Computed values

1. hexagonal Y3NiGa3Sn2 (P-62m): r²SCAN real part of the dielectric function at 633 nm 8.7, imaginary part of the dielectric function at 633 nm 25
2. monoclinic ZnAs (Cm): r²SCAN real part of the dielectric function at 633 nm 21, imaginary part of the dielectric function at 633 nm 9.6
3. NbWB3 (Cmcm): r²SCAN real part of the dielectric function at 633 nm -15, imaginary part of the dielectric function at 633 nm 25
4. tetragonal ScPd2Ge3 (I4/mmm): r²SCAN real part of the dielectric function at 633 nm -6.7, imaginary part of the dielectric function at 633 nm 26
5. V4WRu3 (Pmmm): r²SCAN real part of the dielectric function at 633 nm 3.9, imaginary part of the dielectric function at 633 nm 36
6. tetragonal ScPd9In2 (P4/mmm): r²SCAN real part of the dielectric function at 633 nm 4.6, imaginary part of the dielectric function at 633 nm 28
7. hexagonal Sr3WN3 (P63/m): r²SCAN real part of the dielectric function at 633 nm 7.3, imaginary part of the dielectric function at 633 nm 1.4
8. orthorhombic ScZr2Ru2 (Cmcm): r²SCAN real part of the dielectric function at 633 nm 2.5, imaginary part of the dielectric function at 633 nm 23
9. orthorhombic La5Pd (Cmmm): r²SCAN real part of the dielectric function at 633 nm -13, imaginary part of the dielectric function at 633 nm 21
10. Mg14ZrZn (P-6m2): r²SCAN real part of the dielectric function at 633 nm -24, imaginary part of the dielectric function at 633 nm 20
11. tetragonal Ti2Cd (I4/mmm): r²SCAN real part of the dielectric function at 633 nm 0.59, imaginary part of the dielectric function at 633 nm 23
12. tetragonal MnNi2Pt (P4/mmm): r²SCAN real part of the dielectric function at 633 nm 9.6, imaginary part of the dielectric function at 633 nm 23